- Ge2ON2 (Cmc21), Ni on Ge's site: r²SCAN with HSE06 band edges ZPL (e⁻ capture at q = 0) 2.78 eV, Franck–Condon shift for electron capture at charge 0 0.53 eV, mean phonon energy E_ph for capture of an electron by the 0 charge state 76 meV, lower limit of the Huang-Rhys parameter for electron capture at q = 0 7.0, classical nonradiative multiphonon (NMP) barrier for electron capture in charge state 0 2.39 eV, peak photon energy emitted if electron capture by the 0 charge state is radiative 2.25 eV
- Ge₂SiAs₃ (C2/m), vacant arsenic site, atomic position 4i: 0.34, 0, 0.95: r²SCAN+rVV10 with HSE06 band edges ZPL (e⁻ capture at q = 0) 0.74 eV, Franck–Condon shift for electron capture at charge 0 0.23 eV, mean phonon energy E_ph for capture of an electron by the 0 charge state 21 meV, lower limit of the Huang-Rhys parameter for electron capture at q = 0 11.1, classical nonradiative multiphonon (NMP) barrier for electron capture in charge state 0 0.27 eV, peak photon energy emitted if electron capture by the 0 charge state is radiative 0.51 eV